Simulation summary

Task: estimate the PET-OMat-S (machine-learned potential) result for ordered Zr0.5Ti1.5N [Imma] (at 2 GPa).
Answer: lowest optical phonon at the zone centre (negative if imaginary) -150.2 cm⁻¹

Task: estimate the DFT-r2SCAN result for ScPdSi [Pnma].
Answer: phonon energy below which half of the resistivity at 77 K lies 12 meV

Q: What does r2SCAN+rVV10 give for C6H6Br3N [P2_1/m]?
A: The calculated least direct gap is 3.78 eV.

Task: estimate the r2SCAN+rVV10 result for a sheet of CoBr2 [P-3m1] (4 layers).
Answer: cleavage energy 0.25 J/m2

Q: What does DFT-r2SCAN give for α-bismuth arsenate?
A: The electron mass (at 8° from a) is 0.63 m_e, the electron mass (along b) is 0.71 m_e and the electron mass (at 8° from the normal to the ab plane) is 0.87 m_e.

Task: estimate the DFT-HSE06 result for ordered In2Se2.5S0.5 [C2/m].
Answer: calculated band gap 0.30 eV

Q: What does DFT-r2SCAN give for Ta3Al2C [P4_132]?
A: The resistivity rise at 300 K is 0.38 % per K, the resistivity at 77 K is 10 μΩ cm, the resistivity of 8nm wire along best of three axes at 300 K is 120 μΩ cm, the current weighted mean free path at 300 K is 5.6 nm, the Drude lifetime at 300 K is 14 fs and the electronic thermal conductivity by Wiedemann Franz at 300 K is 10 W/(m K).

Q: What does DFT-r2SCAN give for PbGe2Te3 [Cm] (+2% biaxial strain in the (001) plane) (remark: without LO-TO splitting)?
A: The highest zone-center phonon is 160 cm-1.

Q: What does DFT-r2SCAN give for Mg5PdAu2In2 [P4/mbm]?
A: The permittivity at 633 nm (ε1) is -26 and the permittivity at 633 nm (ε2) is 15.

Q: What does DFT-r2SCAN give for the (1 0 3) surface of LiUN2 [I4_1/amd] (Li-terminated, with half a layer of N and N beneath)?
A: The surface energy is 1.08 J/m2.

Q: What does PET-OMat-S (machine-learned potential) give for Ga6N2As3Sb [Pmm2]?
A: The elastic Debye temperature is 342.3 K.

Q: What does DFT-r2SCAN give for MnGa6 [P2_1/m]?
A: The calculated band gap is 0.00 eV.

Q: What does r2SCAN+rVV10 give for Fm-3m NdS(100) on P-3m1 La2O3(0001)?
A: The shortest distance across is 2.33 Å and the interface dipole is 0.30 eV.

Q: What does r2SCAN with hybrid band edges give for a film of a-HfO2 on 1L WS2 (remark: a learned potential made the glass; this method failed its lab check)?
A: The electron barrier is 1.976 eV and the hole barrier is 2.167 eV.

Task: estimate the DFT-r2SCAN result for Hf6ZnAl2 [P-62m].
Answer: states at the Fermi level 0.77 per eV per atom

Q: What does r2SCAN+rVV10 give for amorphous Al65Hf19Ti16 oxide (remark: a learned potential made the glass)?
A: The harmonic heat capacity (500 K) is 0.662 J/(g K) and the harmonic heat capacity (600 K) is 0.693 J/(g K).

Q: What does r2SCAN+U shifted to the HSE06 gap give for BaCrF5 [P2_12_12_1]?
A: The onset of direct absorption at 1 per μm is 6.80 eV, the calculated onset above band gap is 0.96 eV, the onset of direct absorption at 10 per μm is 8.29 eV, the direct absorption at 589 nm is 0.00 per μm and the efficiency of an ideal solar cell 0.5 μm thick by direct absorption is 0.0 %.

Q: What does DFT-r2SCAN give for the (20-1) surface of Co3Si4 [C2/m] (ending in Si over Si and Co)?
A: The moment within spheres of topmost atoms (Co) is 1.32 μB.

Q: What does r2SCAN+rVV10 give for Fe3Al(110)/MgGeAs2(110) (remark: this method failed a lab check: work of separation)?
A: The work of separation is 2.19 J/m².

Q: What does r2SCAN+rVV10 give for Mn2NbS6 [C2/m]?
A: The magnetisation is 0.36 T and the spin polarisation at Fermi level is -74 %.

Q: What does r2SCAN with HSE06 band edges give for a Zn vacancy (V_Zn) in ordered ZnSe0.25S0.75 [R3m] (site 3a at 0 0 0)?
A: The transition level above valence band (+2/0) is 0.11 eV, the transition level below conduction band (+2/0) is 2.61 eV, the transition level above valence band (0/-1) is 0.58 eV, the transition level below conduction band (0/-1) is 2.14 eV, the transition level above valence band (-1/-2) is 0.87 eV and the transition level below conduction band (-1/-2) is 1.85 eV.

Task: estimate the DFT-r2SCAN result for the 193Ir Mössbauer spectrum of KPuIrO6 [Imma].
Answer: isomer shift against Ir metal (Ir) 0.08 mm/s

Q: What does DFT-PBEsol give for HfV2PtS8 [C2/m]?
A: The longitudinal speed of sound in a polycrystal is 3.894 km/s, the transverse speed of sound in a polycrystal is 2.196 km/s and the elastic Debye temperature is 273.8 K.

Task: estimate the DFT-PBEsol result for a two-dimensional structure of Ge4SSe2Te.
Answer: electron affinity 3.45 eV

Task: estimate the r2SCAN with HSE06 band edges result for a Ga vacancy (V_Ga) in ZnGa2GeN4 [I-42m].
Answer: unpaired electrons (charge +3) 0.00, unpaired electrons (charge +2) 1, unpaired electrons (charge +1) 0.00, unpaired electrons (charge 0) 3, unpaired electrons (charge -1) 2 and unpaired electrons (charge -2) 1

Task: estimate the DFT-r2SCAN result for MgPt7Bi2P2 [I4/mmm].
Answer: states at the Fermi level per eV per atom of its element (Pt 5d) 0.30, states at the Fermi level per eV per atom of its element (Bi 6s) 0.049, states at the Fermi level per eV per atom of its element (Bi 6p) 0.52 and states at the Fermi level per eV per atom of its element (P 3p) 0.46

Q: What does r2SCAN + SOC give for NdN [Fm-3m] (remark: The undoped crystal's own electrons and holes change the coefficient by 10 μV/K or more up to 10¹⁹ per cm³ at 300 K, up to 10²⁰ at 600 K and up to 10²⁰ at 900 K, and the second set's often at heavier doping and lower temperature too. Those values, of which some even have their sign reversed, hang on the gap, and on giving electrons and holes the same relaxation time. r2SCAN usually makes a gap too narrow. In the DFT code and without spin-orbit coupling, HSE06 gives these bands a gap of 0.58 eV)?
A: The undoped Seebeck coefficient (300 K) is -109 μV/K, the undoped Seebeck coefficient (600 K) is -57 μV/K and the undoped Seebeck coefficient (900 K) is -34 μV/K.

Q: What does SOGGA11 give for ordered InP0.2As0.8 [I-4m2] (-1.2% biaxial strain in the (001) plane)?
A: The lowest optical phonon at the zone centre (negative if imaginary) is 19.26 cm⁻¹.

Task: estimate the r2SCAN+rVV10 result for BaSr2MgO [P4/mmm].
Answer: field gradient Vzz (Ba) -7.14 ×10²¹ V/m², field gradient's asymmetry (Ba) 0.00, quadrupole coupling size (Ba) 40.7 MHz, highest NQR line (Ba) 20.4 MHz, field gradient Vzz (Sr) -10.4 ×10²¹ V/m² and field gradient's asymmetry (Sr) 0.10

Task: estimate the HISS result for the (0 1 0) surface of YO2 [C2/m] (9.3 Å film).
Answer: calculated smallest direct gap 4.580 eV

Q: What does DFT-r2SCAN give for Ti2Ge [I4/mmm]?
A: The nearest neighbours (Ti–Ti) is 2.61 Å and the nearest neighbours (Ti–Ge) is 2.63 Å.

Q: What does DFT-r2SCAN give for Sr2Ag12Ga5 [R-3m]?
A: The field gradient Vzz (Sr) is 2.56 ×10²¹ V/m², the field gradient's asymmetry (Sr) is 0.00, the quadrupole coupling size (Sr) is 18.9 MHz and the highest NQR line (Sr) is 3.15 MHz.